Simulation summary

Compound	Symmetry	Functional	Result
Zn2Mn3O8	P63mc, No. 186	r2SCAN+U	entropy of lattice vibrations at 50 K 8 J/(mol K); entropy of lattice vibrations at 100 K 39 J/(mol K); entropy of lattice vibrations at 200 K 122 J/(mol K); entropy of lattice vibrations at 298 K 203 J/(mol K); entropy of lattice vibrations at 600 K 391 J/(mol K); entropy of lattice vibrations at 1000 K 547 J/(mol K)
ordered Sr0.5Ca0.5PdZn	P-3m1, No. 164	r2SCAN	ΔE_hull 22 meV per atom; cohesive energy (E_coh) 3.09 eV atom⁻¹; density of states at the Fermi energy 0.37 per eV per atom; bare Sommerfeld coefficient 2.61 mJ/(mol K²); D_calc 5.83 g/cm^3
Ba2Zn3In4Al	P-4m2, No. 115	r2SCAN	ΔE_hull 33 meV per atom; cohesive energy (E_coh) 2.57 eV atom⁻¹; density of states at the Fermi energy 0.35 per eV per atom; bare Sommerfeld coefficient 8.2 mJ/(mol K²); D_calc 6.19 g/cm^3
CaCu3Al2	Cmcm, No. 63	r2SCAN	ΔE_hull 37 meV per atom; cohesive energy (E_coh) 3.77 eV atom⁻¹; density of states at the Fermi energy 0.36 per eV per atom; bare Sommerfeld coefficient 5.04 mJ/(mol K²); D_calc 4.64 g/cm^3